Crystal  Space group  Theory  Remark  Total spin moment per formula unit [μB]
CsCl-type CsBr  Pm-3m  PBE  -  0.00
AlAsGaSb  R3m, no. 160  r2SCAN+rVV10  -  0.00
La3TiAl2O9  P4/mmm  r2SCAN  another spin order may be lower  0.80
Cl3Np  P63/m, no. 176  HISS  other calculations of this phase find no net moment  4.0
NaLuGe  Pnma  r2SCAN  -  0.00
Sc7In3S12  C2/c  r2SCAN+rVV10  -  0.00
AlCuF6Rb  P312, no. 149  rSCAN  another spin order may be lower  1.00
MnS  P63/mmc, no. 194  PBE  not the ground state  2.22
Ge3NiP4  I-42m, no. 121  r2SCAN  -  0.00
LaCrH6  R-3m  HSE06  not the ground state  3.00
Au2F7K  C2/c, no. 15  r2SCAN  -  0.00
BiIn7Sb2Te6  C2, no. 5  r2SCAN  -  0.00
BaMg2BiSb  Pnma  r2SCAN  -  0.00
Cu2O3Si  P21, no. 4  r2SCAN  -  0.00
Al59Mo10Ti11  P2/m, no. 10  r2SCAN  the magnetic order is undecided  1.32
beta-SeSn  -  r2SCAN+rVV10  -  0.00
As4Au2Ba  Fddd, no. 70  r2SCAN  -  0.00
NaPSr  P63/mmc, no. 194  LAK  -  0.00
DyNi4Si  Cmmm, no. 65  r2SCAN  4f moments left out  0.00
Co3FeGa2  P4/mmm, no. 123  PBEsol  -  5.16
Cs2F6FeTl  Fm-3m, no. 225  r2SCAN+U  -  0.00
Ga2SiSe  I-42d  r2SCAN  -  0.00
VCo2Si  Fm-3m  vdW-DF-cx  -  2.51
Fe2In3  P-3m1, no. 164  WC  another spin order may be lower  4.37
CdGeRb2S4  Pca21, no. 29  r2SCAN+rVV10  -  0.00
As2Ca4LiTe  I4/mcm, no. 140  PBE  -  0.95
Cu3GeSe4  I-42m, no. 121  r2SCAN+rVV10  -  0.00
Cu2ZnSiS4  Pc  r2SCAN+rVV10  -  0.00
ErCo2Si2  I4/mmm  r2SCAN  4f moments left out  0.00
AlBGa  P-3m1, no. 164  r2SCAN  -  0.00
GaGeHf2Te2  P-4m2, no. 115  r2SCAN+rVV10  -  0.00
NiPd2  I4/mmm, no. 139  BLYP  -  1.40